Simulation summary

Formula; Space group; Method; Result
Al2Ni9Cr; P4/mmm; r²SCAN; "modulus of elasticity in shear 103 GPa; Young's modulus of elasticity 263 GPa"
MnZr5; Cmmm; r²SCAN; "modulus of elasticity in shear 46.5 GPa; Young's modulus of elasticity 122 GPa; Poisson coefficient 0.31; crystal density 6.72 g/cm3; inverse volume compressibility 106 GPa; elastic anisotropy index Aᵁ 0.30"
Ni7Nb2; C2/m; r²SCAN; "modulus of elasticity in shear 91.8 GPa; Young's modulus of elasticity 244 GPa; Poisson coefficient 0.33; crystal density 9.27 g/cm3; inverse volume compressibility 236 GPa; elastic anisotropy index Aᵁ 1.8"
Ga4BaO7; P63/m; r²SCAN; "modulus of elasticity in shear 70.5 GPa; Young's modulus of elasticity 183 GPa; Poisson coefficient 0.30; crystal density 5.73 g/cm3; inverse volume compressibility 150 GPa; elastic anisotropy index Aᵁ 0.15"
cubic inverse perovskite Sr3SiO; -; r²SCAN+rVV10; "modulus of elasticity in shear 43.5 GPa; Young's modulus of elasticity 103 GPa; Poisson coefficient 0.18; crystal density 4.04 g/cm3; inverse volume compressibility 54.4 GPa; elastic anisotropy index Aᵁ 0.02"
InScS2; R-3m; r²SCAN; "modulus of elasticity in shear 30 GPa; Young's modulus of elasticity 75 GPa"
melilite-type strontium zinc silicate; -; r²SCAN; "modulus of elasticity in shear 47.2 GPa; Young's modulus of elasticity 122 GPa; Poisson coefficient 0.29; crystal density 4.10 g/cm3; inverse volume compressibility 97.6 GPa; elastic anisotropy index Aᵁ 0.08"
ScCoIn5; P4/mmm; r²SCAN; "modulus of elasticity in shear 38.1 GPa; Young's modulus of elasticity 98.7 GPa; Poisson coefficient 0.30; crystal density 7.68 g/cm3; inverse volume compressibility 80.6 GPa; elastic anisotropy index Aᵁ 0.09"